Calculated properties

Crystal; Space group; Functional; Remark; Result
ordered HgS₀.₁₂₅Se₀.₈₇₅; No. 156; r²SCAN; -; unit cell volume (16 atoms) 468.4 Å³
Mo₂Se₈VW; No. 6; r2SCAN+D3(BJ); -; cell volume V (12 atoms) 243.8 Å³
IrO2F2; P21/c; r²SCAN; -; "unit cell volume 121.4 Å³; number of formula units Z 2; volume per atom 12.14 Å³"
Y12Fe6Zn; Im-3; r²SCAN; -; "cell volume V 937.8 Å³; number of formula units Z 2"
SnSiGe2; P3m1; LDA; -; "conventional cell volume 94.94 Å³; number of atoms in the cell 4"
HfN₂Zn; No. 156; r²SCAN; -; unit cell volume (4 atoms) 48.19 Å³
O₆Pb₃W; No. 148; r²SCAN; -; "unit cell volume (hexagonal axes) 996.6 Å³; number of formula units Z 6"
half-Heusler BiHfRh; -; PET-OMat-S (machine-learned potential); -; "unit-cell volume 264.8 Å³; number of atoms in the cell 12"
YCuGa; C2/m; r²SCAN; -; conventional cell volume (12 atoms) 226.1 Å³
ClMgSbSr; No. 186; r2SCAN+rVV10; -; "volume of the unit cell 247.6 Å³; number of atoms in the cell 8; volume per atom 30.95 Å³"
N₂NbZr; No. 123; r²SCAN; -; "conventional cell volume (Z = 1) 45.52 Å³; volume per atom 11.38 Å³"
CuLa₄Sn₈; No. 25; r²SCAN; -; "unit cell volume 370.2 Å³; number of formula units Z 1"
Zr2Ge2N5; P-3m1; r²SCAN; -; "conventional cell volume 110.0 Å³; number of formula units Z 1; volume per atom 12.22 Å³"
C₂MoW; No. 38; r²SCAN; -; "cell volume V 166.1 Å³; number of formula units Z 4"
BiFeO₆PbZr; No. 44; BLYP; doubtful: it relaxed to a cell whose proportions differ from the given one's by over 8%; "unit cell volume 319.1 Å³; number of formula units Z 2"
O₆SiSr₂Ti; No. 14; r2SCAN+rVV10; -; cell volume V (Z = 4) 534.0 Å³